DFT results

Compound; Symmetry; Functional; Result
orthorhombic La3NbO4Se2F2; Pnma, no. 62; r²SCAN; "La 5d orbital occupancy per atom 1.3; mean energy of the filled lanthanum 5d states measured from the valence band edge -3.62 eV; La 4f orbital occupancy per atom 0.2; mean energy of the filled lanthanum 4f states measured from the valence band edge -2.70 eV; Nb 4d orbital occupancy per atom 2.6; mean energy of the filled niobium 4d states measured from the valence band edge -5.08 eV"
tetragonal ordered YNi2Sb0.5As1.5; P-4m2, no. 115; r²SCAN; "Sb 5p orbital occupancy per atom 3.4; occupied Sb 5p band centre relative to EF -4.64 eV; As 4s orbital occupancy per atom 1.6; occupied As 4s band centre relative to EF -12.06 eV; As 4p orbital occupancy per atom 3.8; occupied As 4p band centre relative to EF -4.53 eV"